Simulation summary

Interstitial Co diffusion in silicon (diamond-cubic, charge state 0, unpaired electrons: 1) was studied in RPA+ on r²SCAN's orbitals, where its activation energy for 3D migration equals 0.31 eV.